Computed values

Formula  Space group  Method  Result
Fe6GaGe  P-6m2  DFT-r2SCAN  ρλ product along the least favorable axis 14.3 ×10⁻¹⁶ Ω m²; charge-current spin polarization P_j 65 %
ScZr2Co2  P4/mbm  DFT-r2SCAN  ρλ product along the least favorable axis 26.8 ×10⁻¹⁶ Ω m²
CaNb4O8  Cm  DFT-r2SCAN  ρλ product along the least favorable axis 85.4 ×10⁻¹⁶ Ω m²
Fe3Ir  P2/m  DFT-r2SCAN  ρλ product along the least favorable axis 13.9 ×10⁻¹⁶ Ω m²; charge-current spin polarization P_j 48 %
V5MnFe6  Cmmm  DFT-r2SCAN  ρλ product along the least favorable axis 12.4 ×10⁻¹⁶ Ω m²; charge-current spin polarization P_j 0.0 %
La2AuGe  P21/m  DFT-r2SCAN  ρλ product along the least favorable axis 47.2 ×10⁻¹⁶ Ω m²; charge-current spin polarization P_j 8 %
MgTa4Rh5  P4/mmm  DFT-r2SCAN  ρλ product along the least favorable axis 10.8 ×10⁻¹⁶ Ω m²
Y4Rh3Ga16  P4/mmm  DFT-r2SCAN  ρλ product along the least favorable axis 71.4 ×10⁻¹⁶ Ω m²
YMg2S3  P-3m1  DFT-r2SCAN  ρλ product along the least favorable axis 219 ×10⁻¹⁶ Ω m²
La2MgPt3Ge4  P-4m2  DFT-r2SCAN  ρλ product along the least favorable axis 36.4 ×10⁻¹⁶ Ω m²
Ca5AuZn2  I4/mcm  DFT-r2SCAN  ρλ product along the least favorable axis 26.9 ×10⁻¹⁶ Ω m²
ScCo4B4  P42/nmc  DFT-r2SCAN  ρλ product along the least favorable axis 89.8 ×10⁻¹⁶ Ω m²
Mg2AgAl  Amm2  DFT-r2SCAN  ρλ product along the least favorable axis 16.8 ×10⁻¹⁶ Ω m²
Mn5Sb  Cmmm  DFT-r2SCAN  ρλ product along the least favorable axis 26.4 ×10⁻¹⁶ Ω m²; charge-current spin polarization P_j 11 %
NiAs-type IrSn  P63/mmc  DFT-r2SCAN  ρλ product along the least favorable axis 14.9 ×10⁻¹⁶ Ω m²
Ti3Pt3Zn2  Immm  DFT-r2SCAN  ρλ product along the least favorable axis 42.4 ×10⁻¹⁶ Ω m²
Sc2MgGa2  P4/mbm  DFT-r2SCAN  ρλ product along the least favorable axis 21.9 ×10⁻¹⁶ Ω m²
TiCuZn  P-62m  DFT-r2SCAN  ρλ product along the least favorable axis 39.9 ×10⁻¹⁶ Ω m²; charge-current spin polarization P_j -32 %
Y4SiCBi  Cmcm  DFT-r2SCAN  ρλ product along the least favorable axis 31.8 ×10⁻¹⁶ Ω m²
La6Al2Ge  P-62m  DFT-r2SCAN  ρλ product along the least favorable axis 53.2 ×10⁻¹⁶ Ω m²; charge-current spin polarization P_j 87 %
Hf3Zn2Ga4  C2/m  DFT-r2SCAN  ρλ product along the least favorable axis 40.7 ×10⁻¹⁶ Ω m²
ScRuH  Pmma  DFT-r2SCAN  ρλ product along the least favorable axis 33.2 ×10⁻¹⁶ Ω m²
CaPd2Ga2  I4/mmm  DFT-r2SCAN  ρλ product along the least favorable axis 14.7 ×10⁻¹⁶ Ω m²
ZrAuB  Cmcm  DFT-r2SCAN  ρλ product along the least favorable axis 54.1 ×10⁻¹⁶ Ω m²